Co4MoTa (space group P-3m1, No. 164) by r2SCAN with spin–orbit coupling -> Ta orbital magnetic moment (spin quantization axis along c) -0.023 μ_B, Ta orbital magnetic moment (spin quantization axis along a) -0.015 μ_B
Al2MgPd2Zr (space group P-3m1, No. 164) by DFT (r2SCAN) -> average Bader volume of Mg 5.6 Å³, average Bader volume of Zr 15.3 Å³, average Bader volume of Pd 28.9 Å³, average Bader volume of Al 11.3 Å³